We ran r²SCAN+U on Sr$_{2}$CoRhO$_{5}$ (0 1 0) [Cmc2$_{1}$] (top layer half a layer of O, then Co, from the bulk band edges) and found that its surface electron affinity is 3.74 eV.
We ran r²SCAN+rVV10 on InAsSe [Pnma] and found that its shear modulus is 13 GPa and its Young's modulus is 33 GPa.
We ran r²SCAN on HfZr$_{2}$Au$_{2}$NiAl$_{3}$ [Amm2] and found that its lattice constant a is 4.036 Å, its lattice constant b is 11.57 Å, its lattice constant c is 6.752 Å, its density is 9.420 g/cm³, its mean distance to the nearest neighbour is 2.618 Å and its mean distance from Au to its 9 nearest neighbours is 2.794 Å.
When CaYMgIn [F-43m] is calculated with r²SCAN, the mean Bader basin volume (Ca) is 15.5 Å³, the mean Bader basin volume (Y) is 22.0 Å³, the mean Bader basin volume (Mg) is 26.0 Å³ and the mean Bader basin volume (In) is 46.9 Å³.
When n-type carriers in In$_{2}$Se$_{2}$S [I4$_{1}$md] is calculated with r²SCAN + spin-orbit coupling, the Seebeck coefficient at 300 K (doping 1e+18 per cm³) is -317 μV/K, the Seebeck coefficient at 300 K (doping 1e+19 per cm³) is -139 μV/K and the Seebeck coefficient at 300 K (doping 1e+20 per cm³) is -39 μV/K.
We ran r²SCAN on Ba3Ir2O9 [P63/mmc] and found that its density is 7.65 g/cm³ and its cohesive energy is 5.19 eV/atom.
We ran r²SCAN on Ca7Sb3O2 [I4/mmm] and found that its interband ε2 (3 eV) is 8.0 and its interband ε2 (5 eV) is 9.2.
We ran r²SCAN on Li$_{2}$PdH$_{2}$ [I4/mmm] and found that its percent change of axes for 1 percent of volume (a) is 0.37 and its percent change of axes for 1 percent of volume (c) is 0.27.
We ran r²SCAN on CuAlTeS [Cc] and found that its highest phonon frequency is 450 cm-1, its highest longitudinal phonon frequency at gamma is 450 cm-1, its mean phonon frequency is 200 cm-1, its Debye temperature of the mean phonon frequency is 384 K, its widest phonon gap is 35 cm-1 and its zero point energy is 37.2 meV/atom.
When GaPSe$_{4}$ [C2/c] is calculated with HSE, the computed band gap is 2.07 eV.
When Ba4PtAg [P4/mmm] is calculated with r²SCAN, the permittivity at 633 nm (ε1) is -4.4 and the permittivity at 633 nm (ε2) is 3.7.
We ran r²SCAN + spin-orbit coupling on free holes in Rb$_{2}$ScSi$_{4}$O$_{10}$F [I4/m] and found that its highest power factor over relaxation time (300 K) is 8.9 ×10¹⁰ W/(m K² s), its highest power factor over relaxation time (600 K) is 10 ×10¹⁰ W/(m K² s) and its highest power factor over relaxation time (900 K) is 9.8 ×10¹⁰ W/(m K² s).
We ran r²SCAN+rVV10 on Ba$_{3}$Pa$_{2}$PuAs$_{6}$ [C2/m] and found that its site moments (Pa) is 0.18 μB and its site moments (Pu) is 4.88 μB.
When ZrRhPtPd [Pmmm] is calculated with HSE, the lowest optical phonon at the zone centre (negative if imaginary) is 128.0 cm⁻¹.
We ran r²SCAN with HSE06 band edges on the point defect Sn$_\text{Bi}$ in Bi$_{2}$S$_{6}$O$_{21}$ [P-1] (site 2i at 0.33 0.41 0.72, in the growth that favours it most) and found that its formation energy with Fermi level at valence band top (charge 0) is 1.54 eV and its formation energy with Fermi level at valence band top (charge -1) is 3.85 eV.
We ran r²SCAN on Y$_{6}$Ni$_{20}$P$_{13}$ [P-6] and found that its formation energy is -0.97 eV/atom.
When Ga3PAsSb [Imm2] is calculated with r²SCAN, the hole mass (harmonic mean over directions) is 0.119 m_e.
When CsHo3Te5 [Pnma] is calculated with r²SCAN+rVV10 (remark: 4f levels left out), the energy above hull is 0.0 meV/atom, the density is 6.33 g/cm³ and the formation energy with spin-orbit coupling is -1.659 eV/atom.
We ran r²SCAN+rVV10 on C8H17N5O2 [P-1] and found that its electrons per atom (filled shells, C 2p) is 2.6, its band centre from the valence band top (filled shells, C 2p) is -4.80 eV, its electrons per atom (filled shells, H 1s) is 0.6, its band centre from the valence band top (filled shells, H 1s) is -5.23 eV, its electrons per atom (filled shells, O 2p) is 4.8 and its band centre from the valence band top (filled shells, O 2p) is -3.28 eV.
When YCu2F6 [C2/m] is calculated with r²SCAN+U, the site moments (Cu) is 0.42 μB.
We ran r²SCAN+SOC on the point defect Mo$_\text{Sc}$ in Sc$_{2}$SbTe [R-3m] (1 in 14) and found that its density of states within about 0.4 eV of the Fermi level is 0.519 states/eV per atom.
We ran r²SCAN with HSE06 band edges on the point defect Ga$_\text{Nd}$ in BaNdGaO$_{4}$ [P2$_{1}$2$_{1}$2$_{1}$] (remark: 4f levels left out) and found that its transition level above valence band (+1/0) is 0.92 eV and its transition level below conduction band (+1/0) is 4.55 eV.
We ran r²SCAN on MgScCu$_{2}$ [Fm-3m] (+2% biaxial strain in the (111) plane) and found that its lattice constant a is 6.409 Å, its density is 4.956 g/cm³, its mean distance to the nearest neighbour is 2.711 Å, its shortest distance from Cu to its first shell of neighbours is 2.703 Å, its longest distance from Cu to its first shell of neighbours is 2.799 Å and its strain normal to the (111) plane is -1.109 %.
We ran HSE06 + spin-orbit coupling on n-type carriers in BiTa$_{3}$O$_{9}$ [P2$_{1}$/m] and found that its Seebeck coefficient at 600 K (doping 1e+18 per cm³) is -781 μV/K, its Seebeck coefficient at 600 K (doping 1e+19 per cm³) is -583 μV/K, its Seebeck coefficient at 600 K (doping 1e+20 per cm³) is -385 μV/K and its Seebeck coefficient at 600 K (doping 1e+21 per cm³) is -190 μV/K.
When Rb2TcI4Br2 [C2/m] is calculated with r²SCAN+rVV10, the magnetic moment is 0.00 μB/atom.
We ran r²SCAN on Sr3YIn4 [P4/mmm] and found that its bulk modulus is 36 GPa.
We ran r²SCAN with HSE06 band edges on the point defect Vac$_\text{O}$ in rubidium lanthanum tungstate (RbLaW$_{2}$O$_{8}$) [C2/m] (site 4i at 0.49 0 0.65, in the growth that favours it most) and found that its formation energy with Fermi level at valence band top (charge +2) is -4.64 eV, its formation energy with Fermi level at valence band top (charge +1) is -1.61 eV, its formation energy with Fermi level at valence band top (charge 0) is 1.72 eV, its formation energy with Fermi level at valence band top (charge -1) is 6.26 eV and its formation energy with Fermi level at valence band top (charge -2) is 10.93 eV.
When Ca2LaRuO6 [P-1] is calculated with MS-B86bl (remark: not the ground state), the volume is 14.3 Å³/atom.
When Ge$_{2}$Se$_{3}$ [R-3m] (at 600 K) is calculated with r²SCAN+rVV10 (remark: metallic, and in good metals electrons carry most of the heat; the lattice part leaves out scattering by electrons, so may be too high), the lattice thermal conductivity is 1.5 W/(m K), the isotopically pure lattice thermal conductivity is 1.5 W/(m K), the lattice thermal conductivity in 100 nm grains is 1.3 W/(m K), the lattice thermal diffusivity is 0.79 mm²/s, the isochoric heat capacity is 1.85 MJ/(m³ K) and the heat capacity weighted anharmonic linewidth percent of frequency is 5.9.
We ran r²SCAN shifted to the HSE06 gap on HgMnS$_{2}$ [R-3m] and found that its computed onset above band gap is 0.63 eV, its onset of direct absorption at 10 per μm is 1.10 eV, its direct absorption at 589 nm is 58 per μm and its efficiency of an ideal solar cell 0.5 μm thick by direct absorption is 0.4 %.
We ran r²SCAN + spin-orbit coupling on holes in LaCuO2 [P63/mmc] and found that its highest power factor over relaxation time (300 K) is 36 ×10¹⁰ W/(m K² s), its highest power factor over relaxation time (600 K) is 45 ×10¹⁰ W/(m K² s) and its highest power factor over relaxation time (900 K) is 44 ×10¹⁰ W/(m K² s).
When Sc$_{2}$InS [R-3m] is calculated with r²SCAN, the formation energy is -1.32 eV/atom.